First-principles data

[HSE] Zn4P6N12S in I-43m, (211) face, terminated by half a plane of N, with N and 3 Zn beneath, from the bulk band edges: surface ionization energy = 7.85 eV